DFT results

| compound | symmetry | system | theory | result |
|---|---|---|---|---|
| NiAs-type TiSe | - | - | r²SCAN | maximum spin moment within an atomic sphere 1.02 μB; energy by which the best altermagnetic configuration is favored over the best non-altermagnetic one -83 meV per magnetic atom |
| monoclinic BaMgVF7 | No. 14 | - | r²SCAN+U shifted to the HSE06 gap | refractive index n (λ → ∞) 1.51; electronic part of the relative permittivity (εel) 2.29; real part of the complex refractive index at 589 nm 1.52; Δn (long-wavelength limit) 0.031; birefringence (λ = 589 nm) 0.033; νd 83 |
| trigonal Cd2MgSeTe2 | No. 156 | - | PET-OMAD-S (machine-learned potential) | enthalpy of formation -0.59 eV per atom |
| trigonal CsTa3O6(SeO3)2 | No. 164 | O self-interstitial | HSE06 | transition level ε(+/2+) measured from the VBM 1.55 eV; transition level ε(+/2+) measured down from the CBM 2.60 eV; transition level ε(0/+) measured from the VBM 1.73 eV; transition level ε(0/+) measured down from the CBM 2.42 eV; transition level ε(2-/0) measured from the VBM 2.42 eV; transition level ε(2-/0) measured down from the CBM 1.73 eV |